First-principles data

crystal & space group & functional & result \\
\hline
BaZnCdGa2 & Imm2 & PET-OMAD-S (machine-learned potential) & cell volume V (10 atoms) 227.3 Å³ \\
Y2PdPt3Ge4 & P-4m2 & r2SCAN & cell volume V (10 atoms) 184.0 Å³ \\
CdPbS$_2$ & P4/mmm, No. 123 & r2SCAN & cell volume V (4 atoms) 94.16 Å³; volume per atom 23.54 Å³ \\
LaTaAs2 & R-3m & r2SCAN & cell volume V (hexagonal axes) 270.2 Å³; number of atoms in the cell 12 \\